## Hf2MnFe3 intermetallic in R-3m, rhombohedral
PBEsol results
cell volume (hexagonal axes, Z = 3): 244.3 Å³
volume per atom: 13.57 Å³

## NbSnS3Se in P3m1
rVV10 results
cell volume (Z = 1): 134.5 Å³
volume per atom: 22.42 Å³

## AuCu3-type LaSn3
PBEsol results
cell volume (4 atoms): 105.9 Å³
volume per atom: 26.48 Å³

## CdB2O4 in I4/m
LDA results
cell volume (Z = 2): 132.7 Å³

## BaAu2AlSn intermetallic in P4/nmm, tetragonal
SOGGA11 results
cell volume: 248.4 Å³
number of atoms in the cell: 10
volume per atom: 24.84 Å³

## potassium zinc molybdenum oxide K2Zn2Mo3O12 in P2_1/c, monoclinic
r²SCAN+U results
cell volume: 1222 Å³
number of atoms in the cell: 76

## gallium bismuth arsenide Ga4BiAs3 in P-43m, cubic
HSE06 results
cell volume (Z = 1): 198.6 Å³
volume per atom: 24.83 Å³

## Ag1 Cu1 O3 Sb1 in Pc, monoclinic
HSE06 results
cell volume (24 atoms): 327.2 Å³

## silver thallium titanium sulfide Ag3TlTiS4 in P-43m, cubic
PET-OMAD-S (machine-learned potential) results
cell volume (Z = 1): 222.7 Å³
volume per atom: 24.75 Å³

## MnCo7 in P-6m2
PBEsol results
remark: doubtful
cell volume (Z = 1): 82.49 Å³

## AuCu6In2 intermetallic in C2/m, monoclinic
LDA results
cell volume: 245.5 Å³
number of atoms in the cell: 18

## K4HF3 in Pm-3m
r²SCAN results
cell volume (Z = 1): 154.9 Å³
volume per atom: 19.36 Å³

## As2 Mg1 O10 Ti2 in P2_1/c, monoclinic
r²SCAN results
cell volume (Z = 2): 374.7 Å³

## Ge1 Sn1 Te2 in Imma, orthorhombic
PET-OMAD-S (machine-learned potential) results
cell volume: 905.5 Å³
number of atoms in the cell: 32
volume per atom: 28.30 Å³

## tin zinc oxide SnZnO2 in P4mm, tetragonal
vdW-DF results
cell volume: 72.55 Å³
number of formula units Z: 1

## Ge1 Si7 in P-43m, cubic
PBEsol results
cell volume (8 atoms): 162.8 Å³

## strontium tantalum vanadium oxide SrTa2V2O11 in Cm, monoclinic
HSE06 results
cell volume: 477.9 Å³
number of formula units Z: 2

## NiPtHfO6 in P42nm
r²SCAN+U results
cell volume: 202.1 Å³
number of atoms in the cell: 18

## α-CsCl in Pm-3m
PBEsol results
cell volume (Z = 1): 67.33 Å³
volume per atom: 33.67 Å³

## sodium copper oxide Na3CuO2 in Ibam, orthorhombic
PET-OMat-S (machine-learned potential) results
cell volume (24 atoms): 337.5 Å³

## In5AlSb6 in Cm
PBE results
cell volume (24 atoms): 846.1 Å³

## titanium sulfide Ti2S in P6_3/mmc, hexagonal
PBEsol results
cell volume (Z = 2): 93.14 Å³

## Zr2TaAu intermetallic in Ama2, orthorhombic
EAM (force field) results
cell volume: 341.8 Å³
number of atoms in the cell: 16

## mercury zinc selenide Hg5Zn2Se7 in I-4m2, tetragonal
rev-vdW-DF2 results
cell volume: 797.3 Å³
number of atoms in the cell: 28